[r2SCAN+rVV10] InNd4K3Te8 (R-3m, rhombohedral), temperature: 300: maximum directional lattice thermal conductivity at 300 K from the Boltzmann transport equation with r2SCAN = 1.46 W/m·K, average lattice thermal conductivity κL at 300 K without isotope scattering (Boltzmann transport equation, r2SCAN) = 1.32 W/m·K, 4-phonon to total scattering rate ratio τ_4ph⁻¹/τ_tot⁻¹ for heat-carrying modes at 300 K (r2SCAN with dispersion correction) = 20 %, phonon mean free path at which the normalized cumulative κL reaches 0.5 (BTE with r2SCAN, T = 300 K) = 10.5 nm, lattice thermal conductivity κa at 300 K from r2SCAN BTE calculations = 1.46 W/m·K, lattice thermal conductivity along the b axis at 300 K (BTE, r2SCAN) = 1.46 W/m·K
[r2SCAN+rVV10] ilmenite-type calcium stannate (01-12) on trigonal Hf2N2S(0001): work of separation = 1.74 J m⁻², shortest nearest-neighbor distance across the interface = 2.04 angstrom, interface dipole barrier = -1.73 eV
[DFT (PBEsol)] Cu4Ba2SrCaBi4 (C2/m): bulk modulus B0 = 46 GPa
[r2SCAN+SOC] rubidium tetraiodozincate (P2_1/m, monoclinic), p-type conduction: Seebeck coefficient (1e+18 cm⁻³ doping, 300 K) = 534 uV/K, Seebeck coefficient (1e+19 cm⁻³ doping, 300 K) = 338 uV/K, Seebeck coefficient (1e+20 cm⁻³ doping, 300 K) = 162 uV/K, Seebeck coefficient (1e+21 cm⁻³ doping, 300 K) = 60 uV/K
[r2SCAN meta-GGA] Nb3K2O5Cl7(100) (C2/c, monoclinic), outermost layer K, subsurface 3 Cl, from the bulk band edges: surface EA = 4.45 eV
[PET-MAD-S 1.6 (machine-learned potential)] Al5InAsSb5 (P3m1, trigonal), ε_biax = -1.5% in the (11-20) plane: strain energy per atom = 4.210 meV atom⁻¹, average in-plane stress (tensile positive) = -1.555 GPa
[r2SCAN meta-GGA] Zn5Rh2Ba5 (C2/m, monoclinic): stiffness matrix element C46 = 2.4 GPa
[HSE06+BSE] 3R-copper(I) aluminate (remark: doubtful: the reference from which the result counts may be unsound): binding energy of the lowest zero-momentum exciton = 0.579 eV
[r2SCAN meta-GGA] V2Cu2BaO8 (P-1, triclinic): average spin moment per Cu atom including induced moments = 0.90 μ_B
[r2SCAN meta-GGA] Zn2CuSr (R3m, rhombohedral): modulus of the copper nuclear quadrupole coupling e²Qq/h = 33.0 MHz, highest NQR transition frequency for Cu = 16.5 MHz
[r2SCAN meta-GGA] Sn4IrRh3Sr2 (P-4m2, tetragonal) (remark: metallic, and in good metals electrons carry most of the heat): ratio of bulk modulus to shear modulus = 3.21, vl = 4.11 km/s, transverse sound velocity = 1.93 km/s, Debye-averaged speed of sound = 2.17 km/s, ΘD = 230 K, minimum lattice contribution to the thermal conductivity = 0.56 W/m·K
[HSE06 hybrid DFT] thortveitite-type scandium disilicate: computed lowest direct band-gap energy E_dir = 6.565 eV
[r2SCAN meta-GGA] SnGa2Au4 (R-3m, rhombohedral): shortest Au–Ga bond length = 2.55 angstrom, shortest Au–Sn bond length = 2.85 angstrom
[r2SCAN+SOC] Sn4TeS3 (Pm, monoclinic) (remark: The undoped crystal's own electrons and holes change the coefficient by 10 μV/K or more up to 10¹⁸ per cm³ at 600 K and up to 10¹⁹ at 900 K, and the second set's often at heavier doping and lower temperature too. Those values hang on the gap, and on giving electrons and holes the same relaxation time. r2SCAN usually makes a gap too narrow. HSE06 gives these bands a gap of 0.66 eV): relaxation-time-normalized electrical conductivity of the undoped crystal at 300 K = 5.2e-05 ×10¹⁸ per Ω m s, relaxation-time-normalized electrical conductivity of the undoped crystal at 600 K = 0.032 ×10¹⁸ per Ω m s, relaxation-time-normalized electrical conductivity of the undoped crystal at 900 K = 0.34 ×10¹⁸ per Ω m s
[r2SCAN meta-GGA] CoBi2O6 (P321, trigonal): E_form = -1.08 eV atom⁻¹
[DFT (PBEsol)] Cu3Rb2KP2 (R-3m, rhombohedral): lowest zone-center optical phonon frequency (negative if imaginary) = 57.37 cm^-1
[HSE06 hybrid DFT] Ti2Sc2O7 (C2/m, monoclinic), Ti 2p3/2 level: BE relative to the VBM = 454.46 eV
[DD-RSH-CAM] copper barium tin sulfide (P3_121, trigonal), substitutional N impurity at the S site (N_S), Wyckoff position 6c at (0.11, 0.77, 0.5): acceptor ionization energy (0/−) = 1.31 eV, Ec − ε(0/−) = 0.90 eV
[r2SCAN+D3(BJ)] ZnAuLa2Si2 (P-6m2, hexagonal): DOS within ~0.4 eV of EF = 0.619 states/eV per atom
[r2SCAN meta-GGA] Sn2CGe (R3m): cell volume per atom = 22.0 Å³ per atom
[r2SCAN meta-GGA] Ba2CuB2O6(31-1) (C2/m, monoclinic), outermost layer O, subsurface B: occupied surface-state energy relative to the VBM = 0.69 eV, tensile surface stress τ averaged over in-plane directions = -0.1 N/m
[r2SCAN+rVV10] cubic potassium chloride (100) on cubic cadmium telluride (100), coincidence cell 2: work of separation = 0.311 J m⁻², shortest nearest-neighbor distance across the interface = 2.77 angstrom, interface dipole barrier = -1.24 eV
[PBE0] BiRb2OF5 (I4mm, tetragonal) (remark: without LO-TO splitting): highest Γ-point phonon frequency = 702 cm^-1
[r2SCAN+rVV10 with HSE06 band edges] orthorhombic vanadium monoboride (010)/tetragonal tin monoxide (001) interface (remark: this method failed a lab check: a barrier's change between two metals on one substrate): Ec − EF at the interface = 0.20 eV, EF − Ev at the interface = 0.05 eV
[r2SCAN+U] double perovskite TiMnLa2O6, 300 K: heat-carrier mean free path (median) = 44 nm, v_median of heat-carrying phonons = 3.0 km/s, median phonon lifetime (heat-carrying modes) = 12 ps
[r2SCAN+rVV10 with HSE06 band edges] cubic boron phosphide (110)/cubic indium arsenide (110): valence band offset of BP with respect to InAs = 0.433 eV, conduction band offset of BP with respect to InAs = 2.09 eV
[r2SCAN+SOC] BiGa4As3 (Amm2, orthorhombic), p-type conduction (remark: The undoped crystal's own electrons and holes change the coefficient by 10 μV/K or more up to 10¹⁹ per cm³ at 300 K, up to 10²⁰ at 600 K and up to 10²⁰ at 900 K, and the second set's often at heavier doping and lower temperature too. Those values, of which some even have their sign reversed, hang on the overlap, and on giving electrons and holes the same relaxation time. r2SCAN can close a real gap. HSE06 gives these bands a gap of 0.04 eV): Seebeck coefficient (1e+18 cm⁻³ doping, 300 K) = 13 uV/K, Seebeck coefficient (1e+19 cm⁻³ doping, 300 K) = 74 uV/K, Seebeck coefficient (1e+20 cm⁻³ doping, 300 K) = 66 uV/K, Seebeck coefficient (1e+21 cm⁻³ doping, 300 K) = 16 uV/K
[r2SCAN+rVV10] GaAgLa2Te5 (Cmc2_1, orthorhombic): electron DOS effective mass = 0.66 mₑ, conduction band effective density of states Nc at 300 K = 1.3e+19 per cm³, E_CB2 − E_CB1 = 0.20 eV, effective mass of holes = 0.96 mₑ, valence band DOS mass = 1.5 mₑ, 300 K effective density of valence-band states NV = 4.6e+19 per cm³
[r2SCAN with HSE06 band edges] tin(IV) sulfite (P2_1/c, monoclinic), H interstitial (H_i): ε(+/−) − Ev = 3.09 eV, Ec − ε(+/−) = 1.29 eV
[r2SCAN meta-GGA] Zn5AuPt2 (I4/mmm, tetragonal): electronic DOS at the Fermi energy = 0.29 per eV per atom
[r2SCAN meta-GGA] ZnPdNb (Cmcm, orthorhombic): perceptual lightness L* = 83, a* value = 1, CIELAB b* = 11, CIELAB chroma C* = 11
[r2SCAN+rVV10] CuC4N10H10Br2 (P-1, triclinic): energy above the convex hull = 252 meV atom⁻¹, energy of cohesion = 4.11 eV atom⁻¹, ρ = 2.47 g cm⁻³